AgPd₃S₄ (P4₂/m, tetragonal); r²SCAN; resistivity times mean free path along worst axis: 59.4 ×10⁻¹⁶ Ω m²
Nb₆Mo₅Mn (Immm, orthorhombic); r²SCAN; resistivity times mean free path along worst axis: 19.1 ×10⁻¹⁶ Ω m²
Ti₂IrGa (Cmmm, orthorhombic); r²SCAN; resistivity times mean free path along worst axis: 20.3 ×10⁻¹⁶ Ω m²
MgIr2B2 (I4/mmm); r²SCAN; resistivity times mean free path along worst axis: 62.6 ×10⁻¹⁶ Ω m²